Computed values

HSE03 run on Al2OSc6 (space group Fm-3m) finished: unit cell volume (Z = 4) = 691.2 Å³
DFT-r2SCAN run on Fe4GeSi4 (space group P4mm) finished: unit cell volume (9 atoms) = 100.2 Å³
DFT-PBEsol run on Ga2MgZr (space group P4/mmm) finished: unit cell volume (Z = 1) = 69.96 Å³
r2SCAN+rVV10 run on Bi6CsGe4NiTe18 (space group P-3m1) finished: unit cell volume = 1264 Å³, number of atoms in the cell = 30, volume per atom = 42.12 Å³
r2SCAN+rVV10 run on O6PoTi2 (space group P-31m) finished: volume of the unit cell (9 atoms) = 106.1 Å³
r2SCAN+rVV10 run on LaSiTe3 (space group R-3) finished: unit cell volume (hexagonal axes, 30 atoms) = 1083 Å³
DFT-PBEsol run on Lu2O6PtZn (space group C2/m) finished: unit cell volume = 232.1 Å³, number of atoms in the cell = 20, volume per atom = 11.60 Å³
r2SCAN+U run on FeO3Sb (space group Cm) finished: cell volume V = 137.0 Å³, number of atoms in the cell = 10, volume per atom = 13.70 Å³
DFT-HSE06 run on C4NbSi2Ta (space group P3m1) finished: unit-cell volume = 97.58 Å³, number of atoms in the cell = 8
DFT-PBEsol run on AlAsInP (space group Cm) finished: unit cell volume (24 atoms) = 576.8 Å³
DFT-r2SCAN run on cubic Laves phase HfW2 finished: cell volume = 436.7 Å³, number of atoms in the cell = 24
DFT-r2SCAN run on Ag3AsMg2O6 (space group C2/m) finished: cell volume V (Z = 2) = 289.0 Å³, volume per atom = 12.04 Å³
DFT-PBEsol run on InPt4Sr (space group F-43m) finished: unit cell volume = 444.0 Å³, number of formula units Z = 4
DFT (LDA) run on rhombohedral arsenic finished: volume of the unit cell (hexagonal axes, 6 atoms) = 122.5 Å³
DFT-r2SCAN run on Cd2SiF8 (space group C2/m) finished: volume of the conventional unit cell = 275.6 Å³, number of atoms in the cell = 22
DFT-r2SCAN run on AgCu9 (space group P4/m) finished: unit cell volume (10 atoms) = 120.5 Å³
DFT-r2SCAN run on AgOTf (space group R3) finished: cell volume V (hexagonal axes) = 441.7 Å³, number of formula units Z = 3
MS2 run on Li2Mo2O11Se2 (space group Pmn2_1) finished: unit-cell volume (Z = 12) = 2670 Å³
SevenNet-0 (machine-learned potential) run on CsCl-type PdLi (space group Pm-3m) finished: volume of the unit cell = 27.02 Å³, number of formula units Z = 1
DFT-r2SCAN run on Ca4LaAg2 (space group P21/m) finished: unit-cell volume (14 atoms) = 462.1 Å³
DFT-PBE run on Te5Tl2 (space group I4/m) finished: cell volume (14 atoms) = 526.0 Å³, volume per atom = 37.57 Å³
rMS-RPBEl run on Al2BP3 (space group Imm2) finished: unit-cell volume = 210.9 Å³, number of formula units Z = 2
optB86b-vdW run on Ge7WF32 (space group R3m) finished: unit cell volume (hexagonal axes) = 1903 Å³, number of atoms in the cell = 120, volume per atom = 15.86 Å³
HISS run on As3Ga5N2 (space group R3m) finished: conventional cell volume (hexagonal axes) = 527.0 Å³, number of atoms in the cell = 30
r2SCAN+rVV10 run on MoSe8W3 (space group P-6m2) finished: unit cell volume = 247.9 Å³, number of formula units Z = 1
rev-vdW-DF2 run on MoReSe4 (space group Cm) finished: conventional cell volume = 244.1 Å³, number of atoms in the cell = 12
r2SCAN+rVV10 run on AuPt5 (space group P4/mmm) finished: volume of the unit cell (Z = 1) = 92.70 Å³, volume per atom = 15.45 Å³
r2SCAN+U+rVV10 run on NaCuMnCl5 (space group C2/c) finished: unit cell volume = 795.8 Å³, number of atoms in the cell = 32
r2SCAN-L run on AsGa3N2 (space group P3m1) finished: cell volume = 178.4 Å³, number of atoms in the cell = 12, volume per atom = 14.87 Å³
MACE-MPA-0 (machine-learned potential) run on F6IrZn (space group R-3) finished: cell volume (hexagonal axes, 24 atoms) = 336.2 Å³
r2SCAN+U run on ilmenite nickel titanium oxide (space group R-3) finished: unit cell volume (hexagonal axes) = 303.6 Å³, number of formula units Z = 6
DFT-PBE run on ErTl3 (space group Pm-3m) finished: volume of the conventional unit cell = 108.0 Å³, number of atoms in the cell = 4